crystal; space group; theory; result
intermetallic LuPd3; Pm-3m; DFT-PBEsol; "unit cell volume 64.84 Å³; number of formula units Z 1"
potassium lanthanum hafnium oxide (KLaHf2O6); P4/mmm; DFT-r2SCAN; "unit cell volume 137.0 Å³; number of formula units Z 1; volume per atom 13.70 Å³"
Al4 As3 P1; Pmm2; DFT-PBEsol; "unit cell volume 178.2 Å³; number of formula units Z 1"
Ti2NbZn3; P4/mmm; DFT-r2SCAN; "unit cell volume (Z = 1) 93.18 Å³; volume per atom 15.53 Å³"
LiAg3Sn2Te4; P4mm; HSEsol; "unit cell volume 253.7 Å³; number of formula units Z 1"
intermetallic V2RuGa; Immm; DFT-r2SCAN; "unit cell volume 107.9 Å³; number of atoms in the cell 8; volume per atom 13.49 Å³"
intermetallic TiMo; Pm-3m; DFT-r2SCAN; unit cell volume (Z = 1) 31.44 Å³
HfZrPd2; P4/mmm; DFT-r2SCAN; "unit cell volume 73.44 Å³; number of formula units Z 1"
intermetallic MoMn5Ir2; Amm2; DFT-PBEsol; unit cell volume (16 atoms) 192.1 Å³
anti-La2O3-type Mg3Sb2; -; r2SCAN+D3; unit cell volume (Z = 1) 128.1 Å³
lithium strontium antimonide (Li4SrSb2); R-3m; BEEF-vdW; "unit cell volume (hexagonal axes) 490.5 Å³; number of atoms in the cell 21"
intermetallic LaLu2Cu; P4mm; r2SCAN+SOC; "unit cell volume 106.1 Å³; number of formula units Z 1; volume per atom 26.53 Å³"
C30H30Fe2N6O11; C2; r2SCAN+rVV10; "unit cell volume (158 atoms) 1574 Å³; volume per atom 9.960 Å³"
gadolinium protactinium oxide (GdPaO4); Pmmn; DFT-r2SCAN; unit cell volume (12 atoms) 158.8 Å³
LiNiAsO4; Imma; DFT-HSE06; "unit cell volume 269.9 Å³; number of formula units Z 4; volume per atom 9.640 Å³"
Sc2Ir3Pb2; R3m; DFT-HSE06; "unit cell volume (hexagonal axes, Z = 3) 398.8 Å³; volume per atom 18.99 Å³"
GaBiS2; P2/c; PET-OMat-S (machine-learned potential); unit cell volume (8 atoms) 186.8 Å³
gillespite (BaFeSi4O10); -; r2SCAN+D4; unit cell volume (Z = 4) 911.4 Å³
Ge1 Ni2 Si1; Pmn2_1; DFT-PBEsol; "unit cell volume 99.73 Å³; number of atoms in the cell 8"
Ag2 Ge1 La1 Sb1; P4/nmm; DFT-PBEsol; "unit cell volume 224.2 Å³; number of atoms in the cell 10"
sodium cobalt nickel oxide (NaCoNi2O6); C2/m; DFT-r2SCAN; "unit cell volume 224.3 Å³; number of formula units Z 2"
Ge1 Ni2 Pt2 Si3; Pm; PET-OMat-S (machine-learned potential); "unit cell volume 112.9 Å³; number of formula units Z 1; volume per atom 14.11 Å³"
KLuHf2O6; P-3m1; DFT-PBE; "unit cell volume 132.3 Å³; number of atoms in the cell 10"
Ga3PAsSb; P3m1; LAK; "unit cell volume (6 atoms) 150.8 Å³; volume per atom 25.13 Å³"